Mg₃TeSe₂ (Cc, #9), Sm atom occupying a Mg lattice site, 4a site at (0.03, 0.24, 0.5)
functional: r2SCAN+rVV10 with HSE06 band edges
remark: further charges may be stable
unpaired electron count excluding 4f shells at charge +1: 0.00
unpaired electron count excluding 4f shells at charge 0: 1

Pb₂SmAl₃O₈ (Pn3̄m, #224), Pb-on-Sm antisite defect
functional: r2SCAN with HSE06 band edges
remark: The perfect crystal gains by a distortion that a defect or a carrier set off in another calculation, so it is probably unstable at 0 K, and these numbers are for the undistorted form
unpaired electron count excluding 4f shells at charge +1: 0.00
unpaired electron count excluding 4f shells at charge 0: 1
unpaired electron count excluding 4f shells at charge -1: 0.00